Simulation summary

Fe2Co3Ga [P-3m1] / r2SCAN / CIELAB a* − b* -2.6
RhSi [Pnma] / r2SCAN / CIELAB a* − b* 5.8